First-principles data

When the Se$_{Si}$–Se$_{Si}$ center in diamond cubic silicon [Fd$\bar{3}$m] is calculated with HSE06, the pairing energy (E$_{F}$ at the VBM, energy cost of separating the pair) is 0.60 eV, the pairing energy (E$_{F}$ at midgap, energy cost of separating the pair) is 1.67 eV, the pairing energy (E$_{F}$ at the CBM, energy cost of separating the pair) is 1.71 eV and the pairing energy (neutral pair from neutral constituents, energy cost of separating the pair) is 1.71 eV.

When tetragonal TaNb$_{3}$Ru$_{4}$(001) surface [P4/mmm] (top layer half a layer of Nb, then Ru) is calculated with r2SCAN, the change in distance of the outermost Nb atoms from the slab midplane on relaxation is -0.43 Å.

When orthorhombic Y$_{3}$Ag$_{4}$Sn$_{2}$Si$_{2}$ [Immm] is calculated with r2SCAN, the average Bader volume per Y atom is 16.7 Å³, the average Bader volume per Ag atom is 21.6 Å³, the average Bader volume per Sn atom is 24.9 Å³ and the average Bader volume per Si atom is 23.8 Å³.

We ran MACE-MPA-0+D3(BJ) (machine-learned potential) on CdZn3S2Se2 [R3m] and found that its elastic modulus C$_{44}$ is 17.53 GPa, its Poisson's ratio from the Hill-averaged bulk and shear moduli is 0.346, its speed of sound (longitudinal, polycrystalline) is 4.329 km s⁻¹, its transverse wave speed c$_{T}$ in a polycrystalline solid is 2.101 km s⁻¹ and its Debye temperature from elastic wave velocities is 249.3 K.

When hexagonal LaZn$_{5}$(0001)/cubic InSb(111)A is calculated with r2SCAN+rVV10 (remark: this method failed a lab check: work of separation), the work of separation is 1.62 J m⁻².

We ran r2SCAN on tetragonal IrPd$_{2}$Al$_{3}$ [P4/mmm] and found that its average Bader volume per Ir atom is 24.2 Å³, its average Bader volume per Pd atom is 21.3 Å³ and its average Bader volume per Al atom is 5.6 Å³.

When RbMg4PAs2 [P4/mmm] is calculated with OFR2, the V/N is 25 Å³ per atom.

When monoclinic Pt$_{3}$S$_{2}$Se$_{2}$Te$_{2}$ [Cm] is calculated with optPBE-vdW (remark: doubtful: it relaxed to a cell whose proportions differ from the given one's by over 8%), the V/N is 23 Å³ per atom.

We ran PBEsol on orthorhombic In$_{4}$GaPAs$_{4}$ [Imm2] and found that its lowest optical phonon frequency at Γ (imaginary shown as negative) is 42.21 cm^-1.

When δ-NbN(100)/cubic MnS(100) is calculated with r2SCAN+rVV10, the shortest interfacial contact distance is 2.11 Å and the interface dipole potential step ΔV is -0.871 eV.

We ran r2SCAN on monoclinic Zn$_{2}$Ge$_{2}$AsP$_{3}$ [C2] and found that its maximum phonon frequency is 393 cm^-1, its highest long-wavelength LO phonon frequency ω$_{LO}$ is 393 cm^-1, its average phonon wavenumber is 228 cm^-1, its θ$_{D}$ (from mean phonon frequency) is 437 K, its width of the largest phonon bandgap is 31 cm^-1 and its zero-point energy is 42.3 meV atom⁻¹.

When orthorhombic Hf$_{2}$VTiN$_{4}$ [Pmm2] is calculated with PBEsol+SOC, the density of states N(E) averaged over approximately E$_{F}$ ± 0.2 eV is 0.485 states/eV per atom, the highest spin magnetic moment among all atomic sites is 0.783 Bohr magnetons and the magnitude of the largest atomic orbital magnetic moment is 0.019 Bohr magnetons.

When the PtGa$_{2}$/c-BN(110) interface is calculated with r2SCAN with HSE06 band edges (remark: this method failed its lab check), the E$_{c}$ − E$_{F}$ at the interface is 2.33 eV and the E$_{F}$ − E$_{v}$ at the interface is 3.45 eV.

When a-As$_{7}$Sb$_{10}$Se$_{58}$Si$_{25}$ is calculated with r2SCAN+rVV10 (remark: a learned potential made the glass; this method failed its lab check; its conductivities tend to be low), the thermal conductivity at 100 K from Allen-Feldman theory is 0.123 W m⁻¹ K⁻¹, the thermal conductivity at 150 K from Allen-Feldman theory is 0.132 W m⁻¹ K⁻¹, the thermal conductivity at 200 K from Allen-Feldman theory is 0.137 W m⁻¹ K⁻¹, the thermal conductivity at 250 K from Allen-Feldman theory is 0.141 W m⁻¹ K⁻¹, the thermal conductivity at 400 K from Allen-Feldman theory is 0.145 W m⁻¹ K⁻¹ and the thermal conductivity at 500 K from Allen-Feldman theory is 0.146 W m⁻¹ K⁻¹.

When monoclinic In$_{3}$GaTeS$_{3}$ [Pm] is calculated with HSE06, the calculated energy gap is 1.8 eV.

We ran r2SCAN on Mg8Pt4B [Fd-3m] (remark: metallic, and in good metals electrons carry most of the heat) and found that its ratio of bulk to shear moduli (K/G) is 2.52, its longitudinal sound velocity is 4.47 km s⁻¹, its speed of sound (transverse waves) is 2.28 km s⁻¹, its v$_{m}$ is 2.55 km s⁻¹, its T$_{D}$ is 292 K and its glass limit of κ$_{lat}$ is 0.74 W m⁻¹ K⁻¹.